Calculated properties

[r2SCAN+rVV10] thallium silver tin chloride (TlAg₂SnCl₈) in P1̄, triclinic: volume per atom = 25.8 Å³/atom
[r2SCAN] Nd₂O₂Te in I4/mmm, tetragonal: ratio of bulk to shear moduli (K/G) = 2.03, longitudinal sound velocity = 4.32 km/s, transverse sound velocity = 2.35 km/s, Debye-averaged speed of sound = 2.63 km/s, Debye temperature (ΘD) = 282 K, minimum lattice thermal conductivity = 0.65 W m-1 K-1